Simulation summary

formula & space group & system & method & result & experiment \\
\hline
Cs2ZnBr4 & Pnma & (001) surface, ending in Cs over 2 Br, from the bulk band edges & r2SCAN+rVV10 & surface ionization energy 6.2 eV & - \\
ordered Ga$_{0.25}$Al$_{1.75}$O$_{3}$ & R-3, no. 148 & (0001) facet & r2SCAN & surface ionization energy 6.7 eV & - \\
B$_{2}$CS & I-42d, no. 122 & (110) facet, 7.3 Å thick & r2SCAN & surface ionization energy 5.2 eV & - \\
Rb6AlSb3 & P21/m & (10-1) surface & r2SCAN+rVV10 & surface ionization energy 1.9 eV & - \\
BiAl2S4 & P4/nnc & (100) surface, ending in 2 S over BiAl2, from the bulk band edges & HSE06 & surface ionization energy 7.2 eV & - \\
Bi$_{2}$CoO$_{3}$(SO$_{4}$) & Pbcm, no. 57 & (100) facet, terminated by half a layer of O over S, half a layer of O and 2 O, from the bulk band edges & HSE06 & surface ionization energy 8.0 eV & - \\
ordered Cd$_{0.2}$Zn$_{0.8}$S$_{0.4}$Te$_{0.6}$ & Cm, no. 8 & (010) facet, 6.2 Å thick & WC & surface ionization energy 5.5 eV & - \\
SnS2 & Fd-3m & (111) surface & r2SCAN & surface ionization energy 6.0 eV & SnS2 (P-3m1): surface ionisation energy 6.54 eV \\
AgCuHgSiSe$_{4}$ & I-4, no. 82 & (103) facet, terminated by Ag over Se, from the bulk band edges & r2SCAN & surface ionization energy 5.3 eV & - \\
Al$_{2}$SbO$_{5}$F & Pnma, no. 62 & (100) facet & r2SCAN & surface ionization energy 7.5 eV & - \\
MgP4 & P21/c & (001) surface, ending in P over 2 P, from the bulk band edges & HSE06 & surface ionization energy 5.6 eV & - \\
tin(II) tungstate & Pnna, no. 52 & (010) facet & r2SCAN & surface ionization energy 5.3 eV & - \\
orthorhombic germanium disulphide & - & (111) facet, terminated by S over S and 2 S, from the bulk band edges & r2SCAN+rVV10 & surface ionization energy 6.5 eV & - \\
potassium difluorodioxoiodate & Pca2$_{1}$, no. 29 & (100) facet, 8.3 Å thick & r2SCAN+D4 & surface ionization energy 6.8 eV & - \\
GeSi$_{5}$ & P2/c, no. 13 & (001) facet, hydrogen-terminated film, 12.3 Å thick & r2SCAN & surface ionization energy 5.1 eV & - \\
ZrSe$_{2}$Cl$_{2}$ & - & nanosheet & TPSS & ionization potential 5.9 eV & - \\
thallium antimony ditelluride & R-3m, no. 166 & (10-11) facet, terminated by half a layer of Sb over Te, from the bulk band edges & r2SCAN+rVV10 & surface ionization energy 4.3 eV & - \\
Gd$_{2}$Zn(SO$_{4}$)$_{2}$(TeO$_{3}$)$_{2}$ & P-1, no. 2 & (001) facet, terminated by Gd over O, from the bulk band edges & HSE06 & surface ionization energy 8.4 eV & - \\
CdSiN2 & Pna21 & (010) surface, 6.7 Å film & r2SCAN+SOC & surface ionization energy 5.7 eV & - \\
SiSSe & P2$_{1}$/c, no. 14 & nanosheet, 1-layer-thick film & vdW-DF-cx & surface ionization energy 6.3 eV & - \\
gamma-indium(II) selenide & - & nanosheet, 1-layer-thick film & PBEsol+D3(BJ) & surface ionization energy 6.0 eV & - \\
ordered Mg$_{0.75}$Zn$_{0.25}$O & P-43m, no. 215 & (110) facet, terminated by MgZnO$_{2}$ over Mg$_{2}$O$_{2}$, from the bulk band edges & HSE06 & surface ionization energy 7.1 eV & - \\
CuGa$_{2}$AsSe$_{2}$ & I-4m2, no. 119 & (001) facet & r2SCAN+rVV10 & surface ionization energy 4.9 eV & - \\
BaZn2Sb2 & P-3m1 & (11-20) surface, 9.1 Å film & LDA & surface ionization energy 3.7 eV & - \\